First-principles data

Compound  Symmetry  Case  Method  Remark  Result
AsF6HK2  P1  -  DFT (r2SCAN)  -  average partial charge on potassium by Bader partitioning 0.91 e; average partial charge on arsenic by Bader partitioning 2.06 e; average partial charge on hydrogen by Bader partitioning 0.74 e; average partial charge on fluorine by Bader partitioning -0.77 e
bilayer with MoO3 on top of Bi2Se3  -  -  r2SCAN+rVV10  unreliable, as it has next to no gap  binding energy Eb 9.20 meV/Å²; d_interlayer 2.96 Å; interfacial dipole 0.577 eV
cubic O3Y2  -  Al_Y-N_O complex  DFT (r2SCAN)  -  metastable E(+/2+) - E_VBM 1.72 eV; metastable E(0/+) - E_VBM 1.11 eV
Ge2IrMg4Rh  P-6m2  -  DFT (r2SCAN)  -  B0 104 GPa